Calculated properties

With DFT-HSE06, we obtain for a Sn-for-Sc substitution in amorphous Sc–O (40 at.% Sc and 60 at.% O) (mean of the individual site values) (remark: this method failed its lab check; a learned potential made the glass) a (0/+) defect level above the top of the valence band of 4.26 eV, a (0/+) defect level below the bottom of the conduction band of 1.23 eV, a (-/0) defect level above the top of the valence band of 3.14 eV, a (-/0) defect level below the bottom of the conduction band of 2.34 eV, a (-/+) defect level above the top of the valence band of 3.70 eV and a (-/+) defect level below the bottom of the conduction band of 1.79 eV.
Calculations on a Co-for-Zn substitution in Zn₂WO₄ (#15) with r2SCAN with HSE06 band edges yield a (0/+) defect level above the top of the valence band of 0.20 eV, a (0/+) defect level below the bottom of the conduction band of 1.67 eV, a (-/0) defect level above the top of the valence band of 1.09 eV and a (-/0) defect level below the bottom of the conduction band of 0.78 eV.